Computed values

ScNiAg$_{3}$Bi$_{3}$ (No. 156) | r2SCAN+rVV10 | unit cell volume (Z = 1) 198.7 Å³
KRbAsOF$_{5}$ (No. 44) | r2SCAN meta-GGA | unit cell volume 294.4 Å³ | number of atoms in the cell 18
Rb4Hf4Ge3O16 (R3m) | r2SCANh | unit cell volume (hexagonal axes, Z = 3) 1727 Å³ | volume per atom 21.32 Å³
InCu$_{3}$ (No. 187) | r2SCAN+SOC | unit cell volume (4 atoms) 58.05 Å³ | volume per atom 14.51 Å³